Simulation summary

When Rb2K2I (P-3m1) is calculated with r²SCAN+rVV10, the crystallographic density Dx is 1.81 g/cm³, the cohesive energy per atom is 1.65 eV atom⁻¹ and the total DOS at the Fermi energy is 0.503 per eV per atom.

We ran DFT-r2SCAN on cubic TiFeRu2 (Fm-3m) and found that its crystallographic density Dx is 9.21 g/cm³, its ΔE vs. competing phases is 43 meV per atom, its cohesive energy per atom is 5.86 eV atom⁻¹ and its total DOS at the Fermi energy is 0.80 per eV per atom.

We ran DFT-PBE on tetragonal LaCu2Ge2 (I4/mmm) and found that its crystallographic density Dx is 7.41 g/cm³, its ΔE vs. competing phases is -56 meV per atom, its cohesive energy per atom is 4.31 eV atom⁻¹ and its total DOS at the Fermi energy is 0.30 per eV per atom.

We ran DFT-PBE on tetragonal LiNiCrF6 (P4_2nm) and found that its crystallographic density Dx is 3.86 g/cm³, its ΔE vs. competing phases is -11 meV per atom and its cohesive energy per atom is 4.36 eV atom⁻¹.

When K4I3Br (Pm-3m) is calculated with DFT-PBE, the crystallographic density Dx is 2.89 g/cm³, the ΔE vs. competing phases is 11 meV per atom and the cohesive energy per atom is 2.66 eV atom⁻¹.

We ran DFT-r2SCAN on orthorhombic BaCu2Ge2O7 (Pnma) and found that its crystallographic density Dx is 5.20 g/cm³, its ΔE vs. competing phases is 1 meV per atom and its cohesive energy per atom is 4.89 eV atom⁻¹.

When SiAs2 (P-42m) is calculated with DFT-r2SCAN, the crystallographic density Dx is 4.43 g/cm³, the ΔE vs. competing phases is 146 meV per atom, the cohesive energy per atom is 3.44 eV atom⁻¹ and the total DOS at the Fermi energy is 0.24 per eV per atom. Experiment gives SiAs2 (Pbam) a density of 4.3 g/cm³.

When monoclinic Na2CS3 (C2/c) is calculated with r²SCAN+rVV10, the crystallographic density Dx is 1.68 g/cm³ and the cohesive energy per atom is 3.70 eV atom⁻¹.